Calculated properties

Crystal	Symmetry	Theory	Result
YWN$_{3}$	Cmcm, No. 63	DFT (r2SCAN)	gravimetric heat capacity at constant volume (298 K) 0.289 J/g·K
Cs$_{2}$CdZn$_{2}$O$_{4}$	C2/m, No. 12	mTASK	electron effective mass 0.43 m_0